| Crystal | Symmetry | Method | Remark | Result |
|---|---|---|---|---|
| trigonal HgMgSe₂ | P3m1 | PET-MAD-S 1.6 (machine-learned potential) | - | volume 28.1 Å³ per atom |
| tetragonal Li₄SSe | P4/mmm | PET-OMAD-S (machine-learned potential) | - | transverse speed of sound in a polycrystal 3.440 km/s; elastic Debye temperature 446.5 K |
| orthorhombic Nb₂O₇Te | P2₁2₁2₁ | r2SCAN+D4 | without LO-TO splitting | highest zone-center phonon 931 cm⁻¹ |
| orthorhombic Au₂PbPd₂Sb₃ | Imm2 | r2SCAN | - | density 10.88 g/cm³; energy above competing phases 31 meV/atom; cohesive energy 3.42 eV/atom; states at Fermi level 0.42 per eV per atom |